Calculated properties

Q: What does MS2 give for chromium(III) oxide chloride (space group Pmmn)?
A: The elastic constant C33 is 7.8 GPa, the elastic constant C44 is 1.5 GPa and the elastic constant C66 is 46.2 GPa.

Q: What does r2SCAN+rVV10 give for terbium(III) nitride (space group Fm-3m)?
A: The elastic constant C33 is 366 GPa, the elastic constant C44 is 125 GPa and the elastic constant C66 is 125 GPa.

Q: What does GGA-PBEsol give for ordered Ta0.75Nb0.25Ru (space group P4/mmm)?
A: The elastic constant C33 is 355.0 GPa, the elastic constant C44 is 77.01 GPa and the Poisson's ratio (Hill average) is 0.353.

Q: What does r²SCAN give for CaCu3Si2 (space group P6/mmm)?
A: The elastic constant C33 is 248.7 GPa, the elastic constant C44 is 54.82 GPa, the Poisson's ratio (Hill average) is 0.275, the longitudinal speed of sound in a polycrystal is 5.759 km/s, the transverse speed of sound in a polycrystal is 3.207 km/s and the elastic Debye temperature is 430.8 K.